Simulation summary

| Formula | Space group | Case | Theory | Result | experiment |
|---|---|---|---|---|---|
| rhombohedral Cs$_{2}$Nb$_{3}$TcO$_{12}$ (cesium niobium technetium oxide) | #160 | - | r2SCAN meta-GGA | volume 16.0 Å³/atom | - |
| HfVO4 | Cmmm | (100) surface, 6.5 Å film | DFT (PBEsol) | mean distance to the nearest neighbour 1.872 Å; distance between the film's outermost nuclei 6.311 Å; shortest distance between two atoms 1.714 Å | - |
| cubic Li-Ca-Gd-Sn compound LiCaGdSn | #216 | - | r2SCAN meta-GGA | volume 26.6 Å³/atom | - |
| Ca2In2O5 | Ima2 | -1% biaxial strain in the (001) plane | r2SCAN meta-GGA | theoretical band gap 1.49 eV | - |
| cubic Ba$_{2}$ScUO$_{6}$ (barium scandium uranium oxide) | #225 | - | r²SCAN+U | density 7.03 g/cm³; energy above competing phases -78 meV/atom | - |
| NbTa3 | P4/mmm | - | DFT (PBEsol) | lowest optical phonon at the zone centre (negative if imaginary) 99.38 cm⁻¹; resistivity from phonons at 300 K (in the basal plane) 14.53 μΩ cm; resistivity from phonons at 300 K (along c) 14.09 μΩ cm; electron-phonon coupling constant λ 1.012; electrons' mean free path at 300 K 3.282 nm | - |
| zinc-blende BeSe | - | - | GW (G0W0@PBE) | theoretical band gap 3.80 eV | band gap = 4.0 eV |
| hexagonal LiTaB$_{4}$ (lithium tantalum boride) | #191 | - | r2SCAN meta-GGA | magnetic moment 0.00 μB/atom | - |
| orthorhombic FeCoAs$_{2}$ (iron cobalt arsenide) | #26 | - | r2SCAN meta-GGA | density 8.03 g/cm³; energy above competing phases 99 meV/atom; cohesive energy 3.92 eV/atom; states at Fermi level 0.32 per eV per atom | - |
| RbMo₂F₆ | I4̄m2 | - | r²SCAN+U | magnetic moment 0.00 μB/atom | - |
| orthorhombic KNbSe$_{3}$ (potassium niobium selenide) | #33 | - | r2SCAN meta-GGA | density 4.32 g/cm³; energy above competing phases 22 meV/atom; cohesive energy 4.07 eV/atom | - |
| VMnNi2Sb2 | P-4m2 | transition: Curie | PBE force theorem | Curie-Weiss temperature by the force theorem 487 K; magnon bandwidth by the force theorem 250 meV; spin-wave stiffness by the force theorem 343 meV Å² | - |
| orthorhombic VTiSi$_{4}$ (vanadium titanium silicide) | #22 | - | r2SCAN meta-GGA | bulk modulus 166 GPa | - |
| monoclinic CdCl (cadmium chloride) | #12 | - | r²SCAN+rVV10 | exfoliation energy 17.3 meV/Å² | - |
| monoclinic AgBiI$_{4}$ (silver bismuth iodide) | #10 | - | DD-RSH-CAM with spin-orbit coupling | theoretical excess of the least direct gap over the band gap by DD-RSH-CAM 0.03 eV | - |
| tetragonal RbRh$_{2}$As$_{2}$ (rubidium rhodium arsenide) | #139 | - | DFT (PBE) | volume 23.2 Å³/atom | - |
| wurtzite ZnO | P63mc | - | DFT (PBEsol) | elastic constant C33 215.9 GPa; elastic constant C44 36.05 GPa; Poisson's ratio (Hill average) 0.372; longitudinal speed of sound in a polycrystal 5.922 km/s; transverse speed of sound in a polycrystal 2.675 km/s; elastic Debye temperature 393.8 K | C33 = 211 GPa, C44 = 44.1 GPa (zincite, single crystal, 298 K), Poisson's ratio = 0.358 (hexagonal, polycrystal, 293 K), longitudinal speed of sound = 6.4 km/s (300 K), transverse speed of sound = 2.84 km/s (293 K), Debye temperature = 400 K (wurtzite, 300 K) |
| orthorhombic LaUSe$_{5}$ (lanthanum uranium selenide) | #59 | - | r2SCAN meta-GGA | formation energy -1.54 eV/atom | - |
| TiNiSi | F-43m | - | PET-OMat-S (machine-learned potential) | shear modulus (Hill average) 90.33 GPa; Young's modulus (Hill average) 222.8 GPa; elastic constant C11 256.9 GPa; elastic constant C12 80.48 GPa; elastic constant C44 91.76 GPa; Poisson's ratio (Hill average) 0.233 | - |
| tetragonal TlAlF$_{6}$ (thallium aluminum fluoride) | #91 | - | PBE0 | theoretical band gap 5.84 eV | - |
| trigonal Ga$_{2}$AlP$_{2}$Sb (11-20) | #156 | 8.0 Å slab | DFT (PBEsol) | surface electron affinity 4.20 eV | - |
| rhombohedral Tl$_{2}$O (thallium oxide) | #166 | - | DFT (PBEsol) | density 10.46 g/cm³ | density = 10.36 g/cm³ (rhombohedral) |
| rock-salt MgO | - | - | DFT (PBE) | mean electronic relative permittivity 3.238; long-wavelength refractive index (mean over directions) 1.800; birefringence (extraordinary less ordinary index) 0.000 | electronic permittivity = 2.95 (NaCl type, infrared reflectivity oscillator fit), refractive index = 1.736 (visible spectrum) |
| Cr2Se2S | C2/m | - | r2SCAN meta-GGA | density 4.99 g/cm³; energy above competing phases 47 meV/atom; cohesive energy 3.85 eV/atom | - |